Calculated properties

| formula | space group | system | functional | remark | result |
|---|---|---|---|---|---|
| triclinic ordered Hf0.875Ti0.125O2 | P1 | Dy_Hf, site 1a at 0.97 0.99 0.49 | DFT-HSE06 | 4f levels left out | transition level above valence band (+1/-1) 0.82 eV; transition level below conduction band (+1/-1) 3.93 eV |
| monoclinic cesium tantalate (CsTaO3) | P21/c | - | r²SCAN+rVV10 | - | elongation of the equilibrium shape 2.03; flatness of the equilibrium shape 1.05; share of the equilibrium shape on its main form of face 41 %; mean surface energy of the equilibrium shape 0.49 J/m²; formation energy of a 5 nm particle -2.810 eV per atom; sphericity of the equilibrium shape 0.86 |